Simulation summary

compound & symmetry & system & theory & remark & Seebeck coefficient at 600 K and a carrier concentration of 1e+18 cm⁻³ [uV/K] & Seebeck coefficient at 600 K and a carrier concentration of 1e+19 cm⁻³ [uV/K] & Seebeck coefficient at 600 K and a carrier concentration of 1e+20 cm⁻³ [uV/K] & Seebeck coefficient at 600 K and a carrier concentration of 1e+21 cm⁻³ [uV/K] \\
\hline
Cs$_{2}$HfF$_{6}$ (cesium hafnium fluoride) & P$\bar{3}$m1, trigonal & mobile electrons & HSE06 + SOC & - & -506 & -310 & -134 & -54 \\
SrCuScSe2S & Cmcm & electrons & HSE06 + SOC & - & -523 & -326 & -149 & -49 \\
RbSn$_{2}$Cl$_{5}$ (rubidium tin chloride) & I4/mcm, tetragonal & mobile electrons & HSE06 + SOC & - & -619 & -422 & -236 & -119 \\
BiGaO3 & P4mm & holes & r²SCAN + SOC & - & 662 & 464 & 271 & 111 \\
BaAg$_{2}$MgV$_{2}$O$_{8}$ & P$\bar{3}$, trigonal & mobile electrons & HSE06 + SOC & - & -737 & -539 & -347 & -184 \\
Ba3YIrO6 & R-3c & holes & HSE06 + SOC & The holes are so heavy that they may hop rather than move in bands, which the calculation assumes & 782 & 584 & 384 & 180 \\
C₂H₃AgN₄ & C2/c & holes & r²SCAN + SOC & - & 762 & 564 & 365 & 163 \\
CoAuS$_{2}$ (cobalt gold sulfide) & R$\bar{3}$m, rhombohedral & mobile electrons & r²SCAN + SOC & The undoped crystal's own electrons and holes change the coefficient by 10 μV/K or more up to 10¹⁹ per cm³ at 600 K and up to 10²⁰ at 900 K, and the second set's often at heavier doping and lower temperature too. Those values hang on the gap, and on giving electrons and holes the same relaxation time. r2SCAN usually makes a gap too narrow. HSE06 gives these bands a gap of 1.19 eV & -351 & -465 & -286 & -126 \\
Cu3VSeS3 & R3m & electrons & HSE06 + SOC & - & -774 & -575 & -378 & -190 \\
Sr$_{6}$Y$_{2}$Al$_{4}$O$_{15}$ (strontium yttrium aluminum oxide) & C2, monoclinic & holes in the valence band & HSE06 + SOC & The holes are so heavy that they may hop rather than move in bands, which the calculation assumes & 790 & 592 & 394 & 202 \\
RbAgF$_{3}$ (rubidium silver fluoride) & I4/mcm, tetragonal & mobile electrons & r²SCAN + SOC & The undoped crystal's own electrons and holes change the coefficient by 10 μV/K or more up to 10²¹ per cm³ at 300 K, up to 10²¹ at 600 K and up to 10²¹ at 900 K, and the second set's often at heavier doping and lower temperature too. Those values hang on the overlap, and on giving electrons and holes the same relaxation time. r2SCAN can close a real gap. HSE06 gives these bands no gap & -8 & -8 & -9 & -7 \\
Ta$_{4}$Ir$_{5}$Sb$_{5}$ (tantalum iridium antimonide) & I$\bar{4}$, tetragonal & mobile electrons & r²SCAN + SOC & The undoped crystal's own electrons and holes change the coefficient by 10 μV/K or more up to 10¹⁸ per cm³ at 900 K, and the second set's often at heavier doping and lower temperature too. Those values hang on the gap, and on giving electrons and holes the same relaxation time. HSE06 gives these bands a gap of 1.53 eV & -606 & -409 & -219 & -60 \\